Simulation summary

Q: What does SevenNet-0 (machine-learned potential) give for In3Al4As4Bi3 in R3m, #160?
A: The ΔHf is -0.15 eV per atom.

Task: estimate the r2SCAN+U+rVV10 result for TlCoFe2Br8 in P1.
Answer: electron band mass 7.50 m_0